crystal; space group; functional; result
L12 FeNi₃; -; optB88-vdW; magnetic moment 4.61 μB per formula unit
Al3BC3; P63/mmc; r2SCAN; magnetic moment per formula unit 0.00 μB
magnesium cadmium selenide Mg₂CdSe₃; P6₃mc, no. 186; r²SCAN+rVV10; net magnetic moment per formula unit 0.00 μB
lanthanum magnesium nitride La₂Mg₃N₄; P3̄m1, no. 164; r2SCAN; total magnetic moment 0.00 μB/formula unit